Formula  Symmetry  Method  Cell volume (8 atoms) [Å³]
Co4Ru2WNb  P4mm, No. 99  r²SCAN  99.99